With r2SCAN with independent particles and HSE06's gap, at long wavelengths, we obtain for BaAl2Se4 in Cccm (gap: HSE06, wavelength: 589, thickness: 500) a zero-frequency IPA refractive index n(0) of 2.19 and a static birefringence Δn (IPA) of 0.070.